DFT results

BiOPrSe2 [P4/nmm] | r²SCAN+rVV10 (remark: 4f moments left out) | magnetic moment per formula unit 0.00 μB
Ca14CdCuO16 [Pmmm] | r²SCAN+U | magnetic moment per formula unit 0.00 μB
Fe8MoW3 [P3m1] | PBE (remark: doubtful) | magnetic moment per formula unit 4.75 μB
Cd5S4Te [I-4m2] | r²SCAN+rVV10 | magnetic moment per formula unit 0.00 μB
iron(III) oxide-hydroxide [Pm] | r²SCAN+U (remark: the magnetic order is undecided) | magnetic moment per formula unit 0.00 μB
Zn3Al4O9 [P-1] | HSE06 | magnetic moment per formula unit 0.00 μB
LaMn3O12Ra4 [R-3m] | r²SCAN+U | magnetic moment per formula unit 8.01 μB
Bi4Pt3Te2 [C2/m] | r²SCAN+D4 | magnetic moment per formula unit 0.00 μB
Pb2PtZr6 [P-62m] | r2SCAN | magnetic moment per formula unit 0.00 μB
BiInTe2 [R-3m] | HSEsol | magnetic moment per formula unit 0.00 μB
Ge2MnO8Sr2 [P4bm] | PBE+U (remark: another spin order may be lower) | magnetic moment per formula unit 3.00 μB
PrPtSb [P63mc] | r2SCAN (remark: 4f moments left out) | magnetic moment per formula unit 0.00 μB